Calculated properties

SCAN gives SnGeSi (P3m1, No. 156) a cell volume of 154.4 Å³, a number of atoms in the cell of 6 and a volume per atom of 25.74 Å³. r2SCAN+rVV10 predicts that Rb4MnZr2Cl12 (R-3m) has a cell volume (hexagonal axes, 57 atoms) of 1555 Å³ and a volume per atom of 27.28 Å³. PBEsol predicts that antifluorite Na2S (Fm-3m) has a cell volume (Z = 4) of 275.2 Å³. PET-OMat-S+D3(BJ) (machine-learned potential) predicts that Ga8Te4Se3S (P3m1) has a cell volume of 428.7 Å³ and a number of atoms in the cell of 16. r2SCAN+rVV10 predicts that NpO$_2$(CO$_3$) (Imm2, No. 44) has a cell volume (14 atoms) of 184.7 Å³. MACE-MPA-0 (machine-learned potential) gives alpha-cristobalite GeO$_2$ (P4$_1$2$_1$2, No. 92) a cell volume of 193.2 Å³ and a number of atoms in the cell of 12. r2SCAN gives Sr$_2$CoB$_2$O$_6$ (C2/m, No. 12) a cell volume (22 atoms) of 250.9 Å³. HSE06 predicts that Ta$_4$Ni (I4/m, No. 87) has a cell volume of 167.3 Å³ and a number of atoms in the cell of 10.